Simulation summary

At the r2SCAN+rVV10 with HSE06 band edges level, In(Sn) in SnTiO₃ [No. 11] shows a (+1/0) charge transition level above the VBM of 1.18 eV, a (+1/0) charge transition level below the CBM of 1.91 eV, a (0/-1) charge transition level above the VBM of 1.25 eV and a (0/-1) charge transition level below the CBM of 1.83 eV.

According to r2SCAN with HSE06 band edges, La(Y) in orthorhombic YF₃ [No. 62] has a (0/-1) charge transition level above the VBM of 9.63 eV and a (0/-1) charge transition level below the CBM of 0.63 eV.